- AgBS2 [No. 122], n-type carriers: HSE06 with spin–orbit coupling thermopower at 300 K for a doping level of 1e+18 cm⁻³ -364 μV K⁻¹, thermopower at 300 K for a doping level of 1e+19 cm⁻³ -177 μV K⁻¹, thermopower at 300 K for a doping level of 1e+20 cm⁻³ -52 μV K⁻¹